Simulation summary

YB3C3 (space group No. 182) / HSE06 hybrid DFT / magnetic moment per formula unit 0.00 μB
NbMnO3 (space group No. 2) / r2SCAN+U / magnetic moment per formula unit 0.00 μB
dysprosium sesquioxide (space group No. 164) / DFT (PBEsol) (remark: other calculations of this phase find no net moment) / magnetic moment per formula unit 10.0 μB
Hf3Ba4O10 (space group No. 139) / r2SCAN meta-GGA / magnetic moment per formula unit 0.00 μB
BaV3O8 (space group P21/m) / DFT (PBEsol) (remark: other calculations of this phase find no net moment) / magnetic moment per formula unit 0.99 μB
V2NiO5 (space group No. 63) / r2SCAN+U / magnetic moment per formula unit 0.00 μB
TiScLiO4 (space group No. 74) / r2SCAN meta-GGA / magnetic moment per formula unit 0.00 μB
ZrNbMn4 (space group P-3m1) / DFT (PBEsol) (remark: another spin order may be lower) / magnetic moment per formula unit 0.80 μB
Pt5In3 (space group R3m) / r2SCAN meta-GGA / magnetic moment per formula unit 0.00 μB
Sc6Se5S (space group No. 12) / r2SCAN meta-GGA / magnetic moment per formula unit 0.00 μB
WMnCaO6 (space group No. 149) / vdW-DF-C09 (remark: another spin order may be lower) / magnetic moment per formula unit 3.00 μB
vanadium(IV) selenide (space group No. 164) / r2SCAN meta-GGA (remark: not the ground state) / magnetic moment per formula unit 1.02 μB
CoSi3P4 (space group I-42m) / r2SCAN meta-GGA / magnetic moment per formula unit 1.00 μB
SnKO2 (space group No. 2) / r2SCAN+rVV10 / magnetic moment per formula unit 0.00 μB
orthorhombic gadolinium scandium oxide / HISS (remark: other calculations of this phase find no net moment) / magnetic moment per formula unit 7.0 μB
silver aluminium oxide (space group No. 12) / r2SCAN meta-GGA / magnetic moment per formula unit 0.00 μB